Simulation summary

Q: What does rVV10 give for TiTaSi₂C₄ (space group P3m1, no. 156) (remark: doubtful: it includes the strain energy of another functional's geometry)?
A: The formation energy is -0.1 eV/atom.

Task: estimate the rSCAN result for ordered InAs₀.₂₅P₀.₂₅Sb₀.₅ (space group Cm, no. 8) (remark: doubtful: it includes the strain energy of another functional's geometry).
Answer: formation energy -0.3 eV/atom